Calculated properties

Crystal, Space group, System, Method, Remark, γ [mJ/(mol K²)]
RuIr3, "P4/mmm, tetragonal", -, PBEsol+DMFT, -, 8.992
VTiCN, "P4/nmm, tetragonal", -, PBEsol+DMFT, -, 5.768
Y2Ru2Ga, "Immm, orthorhombic", -, PBEsol+DMFT, -, 11.485
Sc2Co2GeSi, "P4mm, tetragonal", -, PBEsol+DMFT, -, 10.578
Ti3RuCoCu, "I4/mmm, tetragonal", "I4/mmm ordering, 80% unlike pairs", PBEsol+DMFT, -, 21.450
SrNi2Zn3, "P6/mmm, hexagonal", -, PBEsol+DMFT, -, 8.994
MoTa2W3, Cmm2, -, PBEsol+DMFT, -, 7.098
Co2Ni3, "C2/m, monoclinic", -, PBEsol+DMFT, -, 101.90
RuB, -, "(11-20) film, ~7 Å thick, outermost Ru replaced by Co", PBEsol+DMFT, -, 6.106
Co5SbTe2, "I4/mmm, tetragonal", -, PBEsol+DMFT, -, 97.20
Rh2In3(0001) slab, "P-3m1, trigonal", t_film = 5.5 Å, PBEsol+DMFT, -, 5.160
Li3MoSe3F3, "R3, rhombohedral", -, PBEsol+DMFT, -, 2.37
CoIn2Cu, "P4/mmm, tetragonal", -, PBEsol+DMFT, not the ground state, 16.764
Ta2WMn, "Pmma, orthorhombic", -, PBEsol+DMFT, -, 5.636
TiTaGe, "I4/mmm, tetragonal", -, PBEsol+DMFT, -, 4.221
TaNb2O6(001) slab, "P4_2/mnm, tetragonal", t_film = 4.4 Å, PBEsol+DMFT, -, 17.901
Ni5Al, "Pmmn, orthorhombic", -, PBEsol+DMFT, -, 38.040
Nb12MoW3, "I4/mmm, tetragonal", +0.5% isotropic strain within the (001) plane, PBEsol+DMFT, -, 46.86
Pd3AuSb8(0001) slab, "R-3, rhombohedral", t_film = 7.5 Å, PBEsol+DMFT, -, 14.20
SrNiSi, "P4/nmm, tetragonal", -, PBEsol+DMFT, -, 4.680
TaCoNi(100) slab, "I4mm, tetragonal", t_film = 6.2 Å, PBEsol+DMFT, -, 12.225
FeCo7, Fm-3m, -1% biaxial strain in the (001) plane, PBEsol+DMFT, -, 96.00
Hf2ZrTi3Nb3Ga3, "Cmm2, orthorhombic", -, PBEsol+DMFT, -, 36.28
cubic perovskite BaMoO3, -, [001] axis strained uniaxially by +0.5%, PBEsol+DMFT, -, 8.330
YZr2Rh3, "P4/mmm, tetragonal", -, PBEsol+DMFT, -, 11.886
La3LuCo4Sn2, "Amm2, orthorhombic", at 3 GPa, PBEsol+DMFT, -, 31.80
CuAsS, "Pmn2_1, orthorhombic", -, PBEsol+DMFT, -, 2.076
VSi, "P2_13, cubic", -, PBEsol+DMFT, -, 2.774
Ti2Fe2Rh2AlGa, P-4m2, -, PBEsol+DMFT, -, 2.088
VAlFe2, "F222, orthorhombic", -, PBEsol+DMFT, -, 28.696
Ti2Se, "P6_3/mmc, hexagonal", cell parameters taken from Hf2Se, PBEsol+DMFT, -, 7.398
Ir2PtNi, "I-4m2, tetragonal", +0.75% isotropic strain within the (001) plane, PBEsol+DMFT, -, 15.092